Calculated properties

Na2MgF4 [Pbam] was studied in r2SCAN (remark: without LO-TO splitting), where its highest-frequency Γ mode without LO–TO splitting equals 555 cm-1.
rhombohedral TaOF3 [R3m] was studied in r2SCAN+rVV10, where its atomic volume equals 16 Å3/atom.
Within HSE06, rhombohedral Na4BeP2 [R-3m] is found to have a calculated band gap Eg of 1.7 eV.
Within HSE06, rhombohedral Na2SnTeO6 [R-3] is found to have a calculated band gap Eg of 2.9 eV.
orthorhombic Y2Pd3Te3 [Imm2] was studied in r2SCAN+rVV10, where its density equals 7.20 g/cm³ and its cohesive energy Ec equals 4.77 eV atom⁻¹.
Within r2SCAN+D3(BJ)-ATM, wurtzite GaN [P63mc] (+1.5% biaxial strain in the (0001) plane, other dimensions held) is found to have a static k value of 10. When unstrained GaN (P63mc) is measured, the static permittivity is 9 (300 K).
monoclinic RaSrMg2Se4 [Cm] was studied in PBEsol, where its density equals 4.98 g/cm³.
Within PBE, SrCa5Sn3 [P3m1] is found to have an atomic volume of 37 Å3/atom.